First-principles data

[DFT (r2SCAN)] K2CeW3O12 (R-3m): electrons per atom (filled shells, K 3p) = 6.0, band centre from the valence band top (filled shells, K 3p) = -12.15 eV, electrons per atom (filled shells, Ce 5d) = 1.4, band centre from the valence band top (filled shells, Ce 5d) = -2.72 eV, electrons per atom (filled shells, Ce 4f) = 0.9, band centre from the valence band top (filled shells, Ce 4f) = -1.25 eV
[DFT (r2SCAN)] LaPd5P (P4/mmm): electrons per atom (filled shells, La 5d) = 2.2, band centre from the Fermi level (filled shells, La 5d) = -3.39 eV, electrons per atom (filled shells, La 4f) = 0.2, band centre from the Fermi level (filled shells, La 4f) = -3.04 eV, electrons per atom (filled shells, Pd 4d) = 9.2, band centre from the Fermi level (filled shells, Pd 4d) = -3.42 eV